{"formula": "Fe2OF4", "sg": "C2/m", "xc": "r2SCAN+U", "largest site-resolved magnetic moment [Bohr magnetons]": 3.92, "magnetisation μ0M [T]": 0.00, "energy change from FM to the most stable non-FM ordering [meV per magnetic atom]": -195}